Simulation summary

silicon monoselenide (Cmc21) / rVV10 / volume of the unit cell (8 atoms): 198.7 Å³
Sr2Pt4SnGe3 (P-4m2) / r2SCAN meta-GGA / unit-cell volume: 205.2 Å³ / number of formula units Z: 1
MgB2C2 (Pnnm) / r2SCAN meta-GGA / unit-cell volume: 92.00 Å³ / number of atoms in the cell: 10 / volume per atom: 9.200 Å³
TiMoC2 (P63/mmc) / r2SCAN meta-GGA / unit-cell volume: 80.72 Å³ / number of formula units Z: 2 / volume per atom: 10.09 Å³
Zn3HgSn8 (Pm-3m) / GGA-PBEsol / cell volume V: 304.2 Å³ / number of atoms in the cell: 12
ZrW2AlC2 (P63/mmc) / SevenNet-l3i5 (machine-learned potential) / volume of the conventional unit cell: 160.6 Å³ / number of atoms in the cell: 12
In2GaP2As (Imm2) / PET-OMat-S (machine-learned potential) / cell volume: 306.3 Å³ / number of atoms in the cell: 12
LiMn2N3 (R-3m) / r2SCAN meta-GGA / unit cell volume (hexagonal axes, 18 atoms): 182.3 Å³
Fe5Sc3O12 (P1) / r2SCAN meta-GGA / conventional cell volume (Z = 1): 213.6 Å³
niobium nitride (Fm-3m) / vdW-DF-cx / unit cell volume: 85.19 Å³ / number of atoms in the cell: 8 / volume per atom: 10.65 Å³
KMgZnBO3Br2 (R3) / HSE06 hybrid DFT / unit cell volume (hexagonal axes): 625.7 Å³ / number of formula units Z: 3
potassium peroxide (P63/mmc) / DFT-LDA / cell volume V (8 atoms): 128.9 Å³
Cr6PdRh (Pm-3) / GGA-PBEsol / unit cell volume (Z = 1): 96.54 Å³
Sr3Ca3SnS8 (R-3m) / GGA-PBEsol / unit-cell volume (hexagonal axes): 1149 Å³ / number of atoms in the cell: 45
V6IrSi (Pm-3) / r2SCAN meta-GGA / unit cell volume (Z = 1): 105.1 Å³
indium (P6/mmm) / SCAN / conventional cell volume: 80.23 Å³ / number of atoms in the cell: 3 / volume per atom: 26.74 Å³
MnFe3 (Cmmm) / MEAM (force field) / unit-cell volume (Z = 2): 95.37 Å³ / volume per atom: 11.92 Å³
Na2Ni3S4 (Immm) / r2SCAN meta-GGA / volume of the conventional unit cell: 295.0 Å³ / number of atoms in the cell: 18 / volume per atom: 16.39 Å³
B2 YIr (Pm-3m) / rev-vdW-DF2 / conventional cell volume: 39.62 Å³ / number of atoms in the cell: 2
CuZrN2 (R-3m) / MACE-MPA-0 (machine-learned potential) / volume of the unit cell (hexagonal axes): 132.0 Å³ / number of atoms in the cell: 12
Sr4Bi2O (I4/mmm) / GGA-PBE / unit cell volume (14 atoms): 451.6 Å³ / volume per atom: 32.26 Å³
K2NiF4-type Ca2GeO4 (I4/mmm) / SevenNet-l3i5 (machine-learned potential) / volume of the conventional unit cell (14 atoms): 169.4 Å³
MoFe4Au (F-43m) / r2SCAN meta-GGA (remark: doubtful) / unit cell volume (24 atoms): 315.3 Å³
Y2CoNiB2N2 (P-4m2) / r2SCAN meta-GGA / cell volume: 89.94 Å³ / number of formula units Z: 1